DFT results

Compound & Space group & Case & Theory & E_vac − E_F [eV] \\
\hline
Mn3Si & Pmmn & (010) surface, ending in MnSi over 2 Mn & r²SCAN & 4.00 \\
Nb3W2Si3C(010) surface & C2/m, monoclinic & - & r2SCAN+rVV10 & 4.80 \\